First-principles data

Ca3Ir4Ge4 (space group I-43m), neutral Ge on the Ir site, 33-atom cell, from the pure elements / SG4 (remark: doubtful: it includes the strain energy of another functional's geometry) / defect formation energy: 1.11 eV
Mg6VMn3Fe5H30 (space group P1), neutral Mn monovacancy, Mn-rich / r2SCAN meta-GGA / defect formation energy: 0.71 eV
TaMnGa2 (space group P4/mmm), neutral Ga on the Ta site, 32-atom cell, from the pure elements / r2SCAN meta-GGA / defect formation energy: 0.98 eV
Zr3Se2Te4 (space group P-3m1), neutral Zr monovacancy (next to 6 Se), 36-atom cell, from the pure elements / rVV10 / defect formation energy: 6.23 eV